r2SCAN predicts that AgCrZrTe4 in P2/m (remark: another spin order may be lower) has a magnetic moment per formula unit of 2.99 μB.
r2SCAN+U predicts that RbK2CrF6 in P21/c has a net magnetic moment of 3.0 μB/formula unit.
LDA gives Sc2ZrTiAg8 in I4/mmm (remark: another spin order may be lower) a magnetic moment per formula unit of 0.56 μB.
r2SCAN predicts that Zr5Co4Ru in P4/mmm has a total magnetization per formula unit of 4.01 μ_B.
B3LYP predicts that VAu2 in Cmcm (remark: in its own antiferromagnetic order) has a net moment per formula unit of 0.00 μB.
r2SCAN gives CaMg3Mn2N4 in P3m1 a total magnetic moment of 0.00 μB/formula unit.
PBE0 gives zircon-type HfSiO4 a magnetic moment of 0.00 μB per formula unit.
r2SCAN+U+rVV10 predicts that RbNaFe2Cl6 in C2/c has a magnetic moment of 0.00 μB/formula unit.
r2SCAN predicts that CaGdTiNbO7 in Imma has a net magnetisation of 0.00 μB per formula unit.
HSEsol predicts that VBr2 in P-3m1 (remark: not the ground state) has a magnetic moment of 3.0 μB per formula unit.
r2SCAN+rVV10 predicts that SrMnCl4 in P2/m (remark: another spin order may be lower) has a total spin moment per formula unit of 5.00 μB.
PBEsol predicts that NiAu in P4/nmm (remark: doubtful: the k-mesh, or the interpolation on it, may be too coarse) has a total magnetic moment per formula unit of 0.43 μB.
r2SCAN predicts that KGeAs in R3m has a net magnetic moment of 0.00 μB/formula unit.
vdW-DF-C09 gives NiP2SnSe6 in C2 (remark: another spin order may be lower) a total magnetic moment of 1.73 μB/formula unit.
r2SCAN+U+rVV10 predicts that SnVF2 in C2/m has a magnetic moment per formula unit of 0.00 μB.
r2SCAN predicts that HoIr2Si2 in P4/nmm (remark: 4f moments left out) has a magnetic moment of 0.00 μB/formula unit.